DFT results

We ran r2SCAN+rVV10 shifted to the HSE06 gap on C7H8AgN5O3 (P-1, #2) and found that its onset of direct absorption at 1 per μm is 4.09 eV, its calculated onset above band gap is 0.78 eV, its onset of direct absorption at 10 per μm is 4.70 eV, its direct absorption at 589 nm is 0.00 per μm and its efficiency of an ideal solar cell 0.5 μm thick by direct absorption is 0.8 %.
We ran HSE06 on Tl2LaPuS4 (P2/m, #10) and found that its calculated band gap is 2.45 eV.
When Mn3In2Cl8 (C2/m, #12) is calculated with r2SCAN+U+rVV10, the energy above hull is 38 meV/atom and the density is 3.17 g/cm³.
When LiInMo3O8 (P3m1, #156) (for T = 600 K) is calculated with r2SCAN+U, the median free path (heat carriers) is 31 nm, the median speed (heat carriers) is 3.7 km/s and the median lifetime (heat carriers) is 7.3 ps.
We ran r2SCAN with spin–orbit coupling on CaCu2P2 (I4/mmm, #139) (remark: The undoped crystal's own electrons and holes change the coefficient by 10 μV/K or more up to 10²¹ per cm³ at 300 K, up to 10²¹ at 600 K and up to 10²¹ at 900 K, and the second set's often at heavier doping and lower temperature too. Those values, of which some even have their sign reversed, hang on the overlap, and on giving electrons and holes the same relaxation time. r2SCAN can close a real gap) and found that its undoped Seebeck coefficient (300 K) is -10 μV/K, its undoped Seebeck coefficient (600 K) is -19 μV/K and its undoped Seebeck coefficient (900 K) is -25 μV/K.
When SrCo2(PO4)2 (P-1, #2) is calculated with r2SCAN+U, the highest mode slope is 2.5 cm-1/GPa, the highest mode Gruneisen parameter is 0.13, the least Gruneisen parameter of modes from 50 cm-1 is -0.6 and the bulk modulus is 63 GPa.
We ran PET-OMat-S+D3(BJ) (machine-learned potential) on Ba3Ga2WO9 (P-3m1) and found that its bulk modulus is 134 GPa.
We ran PBEsol on BaCaZn (I4mm, #107) and found that its resistivity at 300 K is 42.9 μΩ cm.